First-principles data

## ErGaO$_{3}$ in P6$_{3}$cm, no. 185
r²SCAN results
remark: 4f moments left out
net moment per formula unit: 0.00 μB